Calculated properties

Calculations on a Cd-on-Zn substitution (Cd_{Zn}) in RbZnInAs2 (space group C2/m) (substitution level 1/6) with r²SCAN+D4 yield a ΔE_sub of 0.2 eV.
With HSE06 hybrid DFT, we obtain for a Zn-on-In substitution (Zn_{In}) in In4Ga3AlSe8 (space group P-42m) (substitution level 1/8) (remark: doubtful: it includes the strain energy of another functional's geometry) a ΔE_sub of 0.5 eV.
Calculations on an Au-on-Zn substitution (Au_{Zn}) in Y4Ag3Zn (space group P4/mmm) (substitution level 1/4) with r²SCAN+SOC (remark: doubtful: it includes the strain energy of another functional's geometry) yield a ΔE_sub of -1.1 eV.
With SevenNet-0 (machine-learned potential), we obtain for Ge substituting for O (4-fold site) in Ca2Ga2O5 (space group Ima2) (1 in 20) a ΔE_sub of 7.3 eV.
Calculations on a Si-on-Hg substitution (Si_{Hg}) in stannite Cu2HgGeS4 (space group I-42m) (substitution level 1/4) with DFT (PBEsol) yield a ΔE_sub of 0.5 eV.
Calculations on a Bi-on-Ti substitution (Bi_{Ti}) (site 1 of 2) in Hf2ZrTi2S10 (space group P3m1) (substitution level 1/6) with HSE06 hybrid DFT (remark: doubtful: it includes the strain energy of another functional's geometry) yield a ΔE_sub of 4.5 eV.
Calculations on Bi substituting for Sn (site 2 of 4) in TaSn4S6Se4 (space group P3m1) (1 in 12) with rev-vdW-DF2 (remark: doubtful: it includes the strain energy of another functional's geometry) yield a ΔE_sub of 0.9 eV.
With r²SCAN+D3(BJ), we obtain for Na substituting for Si in TaSi2 (space group P3112) (1 in 18) a ΔE_sub of 3.1 eV.
Calculations on an I-on-Te substitution (I_{Te}) (site 1 of 3) in Hg2SeTe (space group P3m1) (substitution level 1/9) with r²SCAN+D3(BJ) (remark: doubtful: it includes the strain energy of another functional's geometry) yield a ΔE_sub of -0.2 eV.
Calculations on Sc substituting for Y (17-fold site) in Y3Ag3Ga8 (space group C2/m) (1 in 6) with DFT-LDA (remark: doubtful: it includes the strain energy of another functional's geometry) yield a ΔE_sub of 0.5 eV.
Calculations on a Sb-on-Ge substitution (Sb_{Ge}) in Sr3Ga2GeSi (space group C2) (substitution level 1/5) with DFT-LDA (remark: doubtful: it includes the strain energy of another functional's geometry) yield a ΔE_sub of -0.3 eV.
With BEEF-vdW, we obtain for a Bi-on-Si substitution (Bi_{Si}) (site 1 of 2) in MgRh2Zn3Si2 (space group P3m1) (substitution level 1/8) a ΔE_sub of 1.8 eV.
Calculations on a Sb-on-Sn substitution (Sb_{Sn}) in SnGe5SeTe5 (space group P1) (substitution level 1/4) with DFT (PBEsol) (remark: doubtful) yield a ΔE_sub of 0.9 eV.
With r²SCAN+D3(BJ), we obtain for a Zr-on-Ir substitution (Zr_{Ir}) in B2 IrAl (space group Pm-3m) (substitution level 1/16) a ΔE_sub of 3.3 eV.
Calculations on an As-on-Te substitution (As_{Te}) (next to 3 Cd and 1 Hg) in MgCdHg3Te5 (space group Cm) (substitution level 1/15) with DFT (PBEsol) yield a ΔE_sub of 1.2 eV.
With PET-MAD-S 1.6 (machine-learned potential), we obtain for a Pt-on-Au substitution (Pt_{Au}) (site 3 of 4) in PdAu9Ag2 (space group P4/mmm) (substitution level 1/36) a ΔE_sub of 0.1 eV.
With HSE06 hybrid DFT, we obtain for a Sc-on-Zn substitution (Sc_{Zn}) in wurtzite zinc monoselenide (substitution level 1/24) (remark: doubtful: it includes the strain energy of another functional's geometry) a ΔE_sub of -0.4 eV.
With DFT (PBEsol), we obtain for an Al-on-Pt substitution (Al_{Pt}) (site 4 of 4) in Fe3Pt5 (space group P2/m) (substitution level 1/20) a ΔE_sub of -1.1 eV.
Calculations on a Re-on-Fe substitution (Re_{Fe}) in B2 iron monosilicide (substitution level 1/16) with optB88-vdW (remark: doubtful: it includes the strain energy of another functional's geometry) yield a ΔE_sub of 1.1 eV.
Calculations on a Pb-on-Sn substitution (Pb_{Sn}) in Ni2AuSn (space group I4/mmm) (substitution level 1/8) with SevenNet-l3i5 (machine-learned potential) (remark: doubtful: it relaxed to a cell whose proportions differ from the given one's by over 8%) yield a ΔE_sub of 1.0 eV.
Calculations on a Ga-on-Pb substitution (Ga_{Pb}) (site 1 of 3) in Pb3CdSn2Se6 (space group P1) (substitution level 1/6) with SOGGA11 (remark: doubtful: it includes the strain energy of another functional's geometry) yield a ΔE_sub of 0.8 eV.
Calculations on a Se-on-Te substitution (Se_{Te}) in Cu3NiTe4 (space group P-43m) (substitution level 1/16) with DFT (PBEsol) yield a ΔE_sub of -0.3 eV.
Calculations on Ga substituting for Au (8-fold site) in Sr3Au9Ag2 (space group C2/m) (1 in 18) with DFT (PBEsol) yield a ΔE_sub of -0.2 eV.
With DFT (PBEsol), we obtain for Sb substituting for Sn in ScFe2SnO6 (space group R3) (1 in 4) a ΔE_sub of 1.0 eV.
Calculations on a Ni-on-Co substitution (Ni_{Co}) in Mn7Co (space group Fm-3m) (substitution level 1/4) with PET-OMat-S (machine-learned potential) yield a ΔE_sub of 0.1 eV.
With DFT-LDA, we obtain for Te substituting for As in ZnIn2SnAs4 (space group I-42m) (1 in 16) (remark: doubtful: it includes the strain energy of another functional's geometry) a ΔE_sub of 0.4 eV.
Calculations on a Na-on-Al substitution (Na_{Al}) in Ta3Al2C (space group P4132) (substitution level 1/8) with r2SCAN meta-GGA yield a ΔE_sub of 3.3 eV.
With HSE06 hybrid DFT, we obtain for a Pd-on-Li substitution (Pd_{Li}) in KLi2AcBi2 (space group P-3m1) (substitution level 1/8) (remark: doubtful: it includes the strain energy of another functional's geometry) a ΔE_sub of 0.6 eV.
With PET-OMat-S+D3(BJ) (machine-learned potential), we obtain for a P-on-Te substitution (P_{Te}) (next to 1 Cd and 3 Zn) in CdZnSeTe (space group Pm) (substitution level 1/8) a ΔE_sub of 0.8 eV.
With HSE06 hybrid DFT, we obtain for a Mn-on-Mg substitution (Mn_{Mg}) (3-fold site) in low-pressure magnesium boronitride (substitution level 1/24) (remark: doubtful: it includes the strain energy of another functional's geometry) a ΔE_sub of 1.0 eV.
With HSE06+D3(BJ), we obtain for a P-on-Se substitution (P_{Se}) (site 1 of 5) in Ta2W3S5Se5 (space group Cm) (substitution level 1/15) a ΔE_sub of 1.5 eV.
Calculations on a S-on-Br substitution (S_{Br}) in Pb2As3O6Br (space group P21/m) (substitution level 1/4) with HSE06 hybrid DFT yield a ΔE_sub of 2.6 eV.